First-principles data

compound; space group; functional; result
ZrPd₆Au₂; P4₂/mnm, no. 136; DFT-r2SCAN; "permittivity at 633 nm (ε1) -2.0; permittivity at 633 nm (ε2) 24"
AgPdSe₂; R-3m, no. 166; DFT-r2SCAN; "mean Bader basin volume (Ag) 18.9 Å³; mean Bader basin volume (Pd) 16.0 Å³; mean Bader basin volume (Se) 21.7 Å³"
C₂₀H₂₈CoNa₂O₂₆; P-1, no. 2; r2SCAN+U+rVV10; hydrostatic bulk modulus 18.8 GPa
Ba₂MgRh₄Sn₃; P-4m2, no. 115; DFT-r2SCAN; bulk modulus 86 GPa